Simulation summary

Formula, Symmetry, Functional, Result
TiRhAl2, "P-6m2, no. 187", DFT-r2SCAN, "resistivity times mean free path, ρλ (mean over directions) 9.880 10⁻¹⁶ Ω m²; resistivity times mean free path, ρλ (in the basal plane) 8.284 10⁻¹⁶ Ω m²; resistivity times mean free path, ρλ (along c) 16.08 10⁻¹⁶ Ω m²; Poisson's ratio (Hill average) 0.264; longitudinal speed of sound in a polycrystal 6.597 km/s; transverse speed of sound in a polycrystal 3.734 km/s"
MgCrAs2, "I-42d, no. 122", DFT-PBE, calculated band gap 0.00 eV
InSnO3F, "Amm2, no. 38", DFT-HSE06, calculated band gap 2.82 eV
TlBiTeSe, C2/m, DFT-PBEsol, mean distance from Se to its 6 nearest neighbours 3.088 Å; mean distance from Te to its 6 nearest neighbours 3.226 Å